{"formula": "cubic Si(100) covered by cubic PbSe(100)", "xc": "r2SCAN+rVV10", "shortest nearest-neighbor distance across the interface [Å]": 2.29, "interfacial dipole [eV]": -0.584}
{"formula": "monoclinic VS₄(111̄) covered by orthorhombic PtSi(101)", "xc": "r2SCAN+rVV10", "shortest nearest-neighbor distance across the interface [Å]": 2.33, "interfacial dipole [eV]": 0.69}
{"formula": "InSe(0001) (P6̄m2) covered by cubic Mo₃Ga(111)", "xc": "r2SCAN+rVV10", "shortest nearest-neighbor distance across the interface [Å]": 2.57, "interfacial dipole [eV]": -1.18}
{"formula": "TiO₂(101) (P4₂/mnm) covered by orthorhombic Mo₂C(010)", "xc": "r2SCAN+rVV10", "shortest nearest-neighbor distance across the interface [Å]": 2.07, "interfacial dipole [eV]": -0.68}